| crystal | symmetry | method | result |
|---|---|---|---|
| cerium rhenium chloride CeReCl7 | P4_2/mmc, No. 131 | r2SCAN+U | volume of the unit cell (Z = 2) 617.0 Å³ |
| NbTe4 | P4/mcc | r2SCAN | volume of the unit cell 302.2 Å³; number of atoms in the cell 10; volume per atom 30.22 Å³ |
| Bi2SbGaS6 | R3m, No. 160 | SevenNet-l3i5+D3(BJ) (machine-learned potential) | volume of the unit cell (hexagonal axes) 685.3 Å³; number of formula units Z 3 |
| calcium zirconium tantalum oxide Ca2ZrTaO6 | P4/mmm, No. 123 | PBEsol | volume of the unit cell (10 atoms) 131.8 Å³; volume per atom 13.18 Å³ |
| copper scandium gallium oxide Cu2ScGaO4 | P-3m1, No. 164 | BLYP | volume of the unit cell (Z = 1) 102.1 Å³; volume per atom 12.76 Å³ |
| ZrNb2Al4 intermetallic | I4/mmm, No. 139 | PBEsol | volume of the unit cell (Z = 2) 242.1 Å³ |
| Sc10CuAu | I4/mmm | r2SCAN | volume of the unit cell (Z = 2) 553.3 Å³ |
| SrCaNi5Zn5 intermetallic | Cmm2, No. 35 | TPSS | volume of the unit cell 364.9 Å³; number of atoms in the cell 24 |
| BiAsO3 | P2_1/c, No. 14 | r2SCAN | volume of the unit cell 322.2 Å³; number of formula units Z 4 |
| yttrium scandium silicide Y2ScSi2 | P4/mbm, No. 127 | r2SCAN | volume of the unit cell 223.1 Å³; number of formula units Z 2 |
| lanthanum copper oxide La2Cu2O5 | P4/mmm, No. 123 | r2SCAN | volume of the unit cell 239.2 Å³; number of formula units Z 2 |
| Ga2Ge2TeS | P2/m | rev-vdW-DF2 | volume of the unit cell (12 atoms) 305.7 Å³ |
| Pd2CoNiSn2Si2 | Pm, No. 6 | PBEsol | volume of the unit cell 125.0 Å³; number of formula units Z 1; volume per atom 15.63 Å³ |
| cobalt nickel germanide CoNi3Ge4 | Pm, No. 6 | MACE-MPA-0 (machine-learned potential) | volume of the unit cell 108.5 Å³; number of formula units Z 1 |
| Ca4Mg3Cu | P4/mmm | r2SCAN | volume of the unit cell 230.6 Å³; number of formula units Z 1; volume per atom 28.82 Å³ |
| C2H8ClN5O | P-1 | r2SCAN+rVV10 | volume of the unit cell 312.5 Å³; number of formula units Z 2 |
| Ti3O | R-3m | PBEsol | volume of the unit cell (hexagonal axes, Z = 3) 157.7 Å³ |
| zirconium nitride Zr4N | Pm-3m, No. 221 | r2SCAN | volume of the unit cell (Z = 1) 95.03 Å³ |
| lanthanum aluminum selenide La2Al2Se | C2/m, No. 12 | HISS | volume of the unit cell 267.0 Å³; number of atoms in the cell 10 |
| RbAgZnS2 | P21/c | r2SCAN+rVV10 | volume of the unit cell 882.4 Å³; number of atoms in the cell 40 |
| Zr3V2Sn3 intermetallic | P6_3/mcm, No. 193 | r2SCAN | volume of the unit cell 326.4 Å³; number of atoms in the cell 16; volume per atom 20.40 Å³ |
| CaBi2 intermetallic | Cmcm, No. 63 | vdW-DF3-opt2 | volume of the unit cell (Z = 4) 365.4 Å³; volume per atom 30.45 Å³ |
| silver(I) nitrate | R-3c, No. 167 | SevenNet-0 (machine-learned potential) | volume of the unit cell (hexagonal axes, 30 atoms) 414.9 Å³ |
| Ga2SeS | P63mc | PBEsol+D3 | volume of the unit cell 180.2 Å³; number of atoms in the cell 8; volume per atom 22.52 Å³ |